Computed values

With r2SCAN with HSE06 band edges, we obtain for copper at an interstitial site in β-B$_{2}$O$_{3}$ (space group Cmc2$_{1}$, orthorhombic) (at the chemical potential limit most favorable to the defect) (remark: further charges may be stable) an energy of formation for net charge +2 with the electron chemical potential at the VBM of -2.94 eV, an energy of formation for net charge +1 with the electron chemical potential at the VBM of -0.73 eV and an energy of formation for net charge -1 with the electron chemical potential at the VBM of 12.85 eV.
With r2SCAN with HSE06 band edges, we obtain for terbium at the barium position in orthorhombic Ba$_{2}$Si$_{5}$N$_{8}$ (space group Pmn2$_{1}$, orthorhombic) (2a (0, 0.14, 0.37), allowed μ$_{i}$ giving the lowest defect ΔH$_{f}$) (remark: further charges may be stable) an energy of formation for net charge 0 with the electron chemical potential at the VBM of 2.08 eV and an energy of formation for net charge -1 with the electron chemical potential at the VBM of 5.90 eV.
Calculations on antisite silicon on the zirconium sublattice in tetragonal Zr$_{3}$SiO$_{8}$ (space group I$\bar{4}$2m, tetragonal) (4d site at (0, 0.5, 0.25), at the chemical potential limit giving the lowest defect formation energy) with r2SCAN with HSE06 band edges yield an energy of formation for net charge 0 with the electron chemical potential at the VBM of 1.44 eV.
Calculations on vanadium at the tantalum position in hexagonal perovskite Ba$_{5}$Ta$_{4}$O$_{15}$ (2c site (0, 0, 0.31), most favorable growth conditions for this defect) with r2SCAN with HSE06 band edges yield an energy of formation for net charge -1 with the electron chemical potential at the VBM of 4.36 eV.
With r2SCAN with HSE06 band edges, we obtain for vanadium at the tungsten position in orthorhombic NaW$_{2}$O$_{5}$(AsO$_{4}$) (space group P2$_{1}$2$_{1}$2$_{1}$, orthorhombic) (4a (0.11, 0.11, 0.65), allowed μ$_{i}$ giving the lowest defect ΔH$_{f}$) an energy of formation for net charge +2 with the electron chemical potential at the VBM of -1.06 eV and an energy of formation for net charge -1 with the electron chemical potential at the VBM of 2.71 eV.
Calculations on lithium at the strontium position in tetragonal SrSnO$_{3}$ (at the chemical potential limit most favorable to the defect) with r2SCAN with HSE06 band edges yield an energy of formation for net charge +1 with the electron chemical potential at the VBM of 2.33 eV, an energy of formation for net charge 0 with the electron chemical potential at the VBM of 2.45 eV and an energy of formation for net charge -1 with the electron chemical potential at the VBM of 3.44 eV.
Calculations on C vacancy in C14H13N5O5 (space group P-1) (site 2i at 0.16 0.5 0.23, in equilibrium with the phases into which the crystal would decompose) with r2SCAN+rVV10 with HSE06 band edges (remark: Its formation energy is below zero at every Fermi level, so either the crystal takes up this defect in bulk, or a competing phase that would limit it isn't listed) yield an energy of formation for net charge 0 with the electron chemical potential at the VBM of -0.24 eV and an energy of formation for net charge -1 with the electron chemical potential at the VBM of 2.40 eV.
Calculations on interstitial H in ZrAuIn (space group F-43m) (in the growth that favours it most) with r2SCAN with HSE06 band edges yield an energy of formation for net charge +1 with the electron chemical potential at the VBM of 0.91 eV, an energy of formation for net charge 0 with the electron chemical potential at the VBM of 1.58 eV and an energy of formation for net charge -1 with the electron chemical potential at the VBM of 2.27 eV.
Calculations on hydrogen at an interstitial site in 3R-CuRhO$_{2}$ (at the chemical potential limit most favorable to the defect) with r2SCAN with HSE06 band edges yield an energy of formation for net charge +1 with the electron chemical potential at the VBM of 1.11 eV, an energy of formation for net charge 0 with the electron chemical potential at the VBM of 1.59 eV and an energy of formation for net charge -1 with the electron chemical potential at the VBM of 4.34 eV.
With r2SCAN+rVV10 with HSE06 band edges, we obtain for nitrogen at the tellurium position in alpha-GaGeTe (at the chemical potential limit most favorable to the defect) an energy of formation for net charge 0 with the electron chemical potential at the VBM of 1.97 eV and an energy of formation for net charge -1 with the electron chemical potential at the VBM of 1.99 eV.
Calculations on hydrogen at an interstitial site in orthorhombic Li$_{2}$Mg$_{2}$(SO$_{4}$)$_{3}$ (space group Pbcn, orthorhombic) (at the chemical potential limit most favorable to the defect) with r2SCAN with HSE06 band edges yield an energy of formation for net charge +1 with the electron chemical potential at the VBM of -1.96 eV, an energy of formation for net charge 0 with the electron chemical potential at the VBM of 3.12 eV and an energy of formation for net charge -1 with the electron chemical potential at the VBM of 6.43 eV.
With r2SCAN with HSE06 band edges, we obtain for fluorine at the oxygen position in triclinic Na$_{2}$HfSi$_{2}$O$_{7}$ (space group P$\bar{1}$, triclinic) (2i site at (0.39, 0.37, 0.66), under the growth conditions most favorable for the defect) an energy of formation for net charge +1 with the electron chemical potential at the VBM of -3.16 eV, an energy of formation for net charge -1 with the electron chemical potential at the VBM of 7.20 eV, an energy of formation for net charge -2 with the electron chemical potential at the VBM of 13.76 eV and an energy of formation for net charge -3 with the electron chemical potential at the VBM of 21.14 eV.
Calculations on aluminum at the zinc position in tetragonal AgCuZnSnSe$_{4}$ (space group I$\bar{4}$, tetragonal) (at the chemical potential limit most favorable to the defect) with r2SCAN+rVV10 with HSE06 band edges yield an energy of formation for net charge +1 with the electron chemical potential at the VBM of -0.14 eV and an energy of formation for net charge 0 with the electron chemical potential at the VBM of 0.63 eV.
With r2SCAN+rVV10 with HSE06 band edges, we obtain for hydrogen at an interstitial site in rhombohedral K$_{8}$At$_{5}$Br$_{3}$ (space group R$\bar{3}$m, rhombohedral) (at the chemical potential limit most favorable to the defect) an energy of formation for net charge +1 with the electron chemical potential at the VBM of 0.76 eV, an energy of formation for net charge 0 with the electron chemical potential at the VBM of 2.71 eV and an energy of formation for net charge -1 with the electron chemical potential at the VBM of 4.96 eV.
Calculations on antisite gallium on the nitrogen sublattice in hexagonal Ca$_{6}$GaN$_{5}$ (space group P6$_{3}$/mcm, hexagonal) (6g (0.7, 0, 0.25), in the defect's most favourable growth limit) with r2SCAN with HSE06 band edges (remark: further charges may be stable) yield an energy of formation for net charge +3 with the electron chemical potential at the VBM of -1.56 eV and an energy of formation for net charge +2 with the electron chemical potential at the VBM of -0.80 eV.
Calculations on antisite indium on the rubidium sublattice in orthorhombic Cs$_{2}$RbInP$_{2}$ (space group Ibam, orthorhombic) (at the chemical potential limit most favorable to the defect) with r2SCAN+rVV10 with HSE06 band edges yield an energy of formation for net charge +2 with the electron chemical potential at the VBM of 0.10 eV, an energy of formation for net charge +1 with the electron chemical potential at the VBM of 0.46 eV, an energy of formation for net charge 0 with the electron chemical potential at the VBM of 0.90 eV, an energy of formation for net charge -1 with the electron chemical potential at the VBM of 2.56 eV and an energy of formation for net charge -2 with the electron chemical potential at the VBM of 4.96 eV.